First-principles data

crystal; space group; system; theory; remark; result; lab value
Fm-3m Cu(100) on I-42d CuGaSe2(103), fit 2; -; -; r²SCAN+rVV10 with HSE06 band edges; this method failed a lab check: a barrier's change between two metals on one substrate; "n-type Schottky barrier height 0.552 eV; p-type Schottky barrier height 0.811 eV"; Cu on CuGaSe2: Schottky barrier for holes = 0.6 eV (effective, ideality factor 3.0, I/V)
MgSnTeO6; P-31c; 119Sn Mössbauer spectrum; r²SCAN; -; "δIS (Sn, rel. to CaSnO₃ or SnO₂) 0.14 mm/s; Sn quadrupole splitting -0.63 mm/s; Vzz at the Sn nucleus 7.65 ×10²¹ V/m²; η of the EFG at Sn 0.00"; -